Calculated properties

Ca3Mn4Ge4 (I-43m)
functional: r2SCAN meta-GGA
unit-cell volume: 460.7 Å³
number of formula units Z: 2

Pt2La2O7 (Fd-3m)
functional: r2SCAN meta-GGA
unit-cell volume (Z = 8): 1171 Å³

Ta3AsS6 (P2_1/m)
functional: rev-vdW-DF2
unit-cell volume: 373.0 Å³
number of formula units Z: 2

AuAgBaS2 (Cmme)
functional: HSE06 hybrid DFT
unit-cell volume: 469.9 Å³
number of formula units Z: 4

PtPd5Yb2 (I4/mmm)
functional: DFT-LDA
unit-cell volume: 245.7 Å³
number of formula units Z: 2

HgZnZr2Sc8 (I4/mmm)
functional: r2SCAN meta-GGA
unit-cell volume: 553.5 Å³
number of atoms in the cell: 24
volume per atom: 23.06 Å³

hcp Al (P63/mmc)
functional: r2SCAN meta-GGA
unit-cell volume: 31.92 Å³
number of atoms in the cell: 2
volume per atom: 15.96 Å³

NbZrSrKO6 (F-43m)
functional: optB88-vdW
unit-cell volume: 549.9 Å³
number of formula units Z: 4

Cr3S2 (I4/mmm)
functional: HSE06+D3(BJ)
unit-cell volume (10 atoms): 126.9 Å³

NaTl-type InLi
functional: HSEsol
unit-cell volume (16 atoms): 307.0 Å³

Rb2InH6B (P2_1/m)
functional: r2SCAN meta-GGA
unit-cell volume (20 atoms): 376.4 Å³
volume per atom: 18.82 Å³

Zn2PbSe3 (Immm)
functional: MACE-MPA-0 (machine-learned potential)
unit-cell volume: 274.9 Å³
number of atoms in the cell: 12

Fe3Mo3ZrSi6 (Cmm2)
functional: PET-OMat-S (machine-learned potential)
remark: not the ground state
unit-cell volume (Z = 2): 373.1 Å³

Hf2MgO5 (Cmcm)
functional: r2SCAN meta-GGA
unit-cell volume: 418.8 Å³
number of atoms in the cell: 32

MnCuSr2O3Se (P4/nmm)
functional: DFT (PBEsol)
unit-cell volume: 239.2 Å³
number of formula units Z: 2

SnCd2O3 (P-3m1)
functional: r2SCAN meta-GGA
unit-cell volume (Z = 1): 85.41 Å³

Li4Ag3NaS4 (P-43m)
functional: DFT (PBE)
unit-cell volume (Z = 1): 222.3 Å³

ZrNa2TeO6 (R-3)
functional: r2SCAN meta-GGA
unit-cell volume (hexagonal axes, 30 atoms): 357.7 Å³

L12 SnPd3
functional: MS2
unit-cell volume (4 atoms): 62.63 Å³

LaMnSi (P4/nmm)
functional: r2SCAN meta-GGA
unit-cell volume (6 atoms): 133.1 Å³

SnCuNi2 (P4/mmm)
functional: PET-OMat-S (machine-learned potential)
unit-cell volume (4 atoms): 53.33 Å³

ScTlF4 (P4/mmm)
functional: DFT (PBE)
unit-cell volume (6 atoms): 111.7 Å³

NiRuGeSi (Pm)
functional: DFT (PBE)
unit-cell volume: 109.4 Å³
number of formula units Z: 2

TaTiSn2C4 (P3m1)
functional: DFT-LDA
unit-cell volume: 116.2 Å³
number of formula units Z: 1